First-principles data

Formula	Space group	Theory	Long-wavelength refractive index (mean over directions)
Al2Zn3O6	R3m	DFT-PBEsol	1.997